{"compound": "rhombohedral MgZr2H6", "space_group": "R-3m", "method": "PBEsol", "bulk modulus [GPa]": 103}
{"compound": "tetragonal ScMnPb", "space_group": "P4/nmm", "method": "PBEsol", "bulk modulus [GPa]": 85}
{"compound": "rhombohedral Sr3CuAg2As3", "space_group": "R32", "method": "PBEsol", "bulk modulus [GPa]": 59}
{"compound": "tetragonal CaLaMg", "space_group": "P4/nmm", "method": "r2SCAN", "bulk modulus [GPa]": 25}
{"compound": "monoclinic Y6C2OS3", "space_group": "C2/m", "method": "r2SCAN", "bulk modulus [GPa]": 114}
{"compound": "cubic TiFeCoGa", "space_group": "F-43m", "method": "r2SCAN", "bulk modulus [GPa]": 214}
{"compound": "trigonal MgRhTeO6", "space_group": "P-31c", "method": "r2SCAN", "bulk modulus [GPa]": 136}
{"compound": "Li2ZnSiS2Se2", "space_group": "C2", "method": "PBEsol", "bulk modulus [GPa]": 46}
{"compound": "MgB4", "space_group": "Pnma", "method": "r2SCAN+rVV10", "bulk modulus [GPa]": 166}
{"compound": "ScAlCO", "space_group": "P63mc", "method": "r2SCAN", "bulk modulus [GPa]": 185}
{"compound": "cubic In8SbAs7", "space_group": "F-43m", "method": "r2SCAN+rVV10", "bulk modulus [GPa]": 58}
{"compound": "tetragonal Ba2RuRhGe2", "space_group": "P-4m2", "method": "r2SCAN+rVV10", "bulk modulus [GPa]": 30}